Li3UN3 (I4mm) was studied in HSE06, where its volume per atom equals 12 Å³ per atom. GaGeO3 (P-31m, #162) was studied in MS2 (remark: doubtful: it includes the strain energy of another functional's geometry), where its formation energy from the elements equals -1.7 eV/atom.